DFT results

- C16H12ClFO2S [P-1]: r²SCAN+rVV10 mean Bader charge (C) 0.07 e, mean Bader charge (H) 0.07 e, mean Bader charge (O) -1.24 e, mean Bader charge (S) 1.38 e, mean Bader charge (Cl) -0.25 e, mean Bader charge (F) -0.70 e
- Li2BaSb2 [I4/mmm]: r²SCAN+rVV10 volume 26.8 Å³/atom
- Sc4AsSe3 [I4/mmm]: HSE06 formation energy -1.75 eV/atom
- ordered CuGaSe0.5Te1.5 [Amm2]: PET-MAD-S 1.6 (machine-learned potential) volume 26.1 Å³/atom
- 4H-SiC (000-1)–Zr5Ge3 interface: r²SCAN interface energy 1.80 J/m²
- K3Ge(OH)S3·H2O [P-1]: r²SCAN + SOC valence spin splitting 0.00 meV, valence spin splitting coefficient α 0.00 eV Å, conduction spin splitting 0.00 meV, conduction spin splitting coefficient α 0.00 eV Å
- Zn3In2Te6 [R3]: r²SCAN+rVV10 spontaneous polarisation 49.0 μC/cm², switching barrier upper bound 141 meV/atom, polar well depth upper bound 141 meV/atom, ideal switching field upper bound 33.8 MV/cm, non-polar reference's energy above the crystal 141 meV/atom
- La5Pt4AuAl15 [I4mm]: r²SCAN states at the Fermi level 0.44 per eV per atom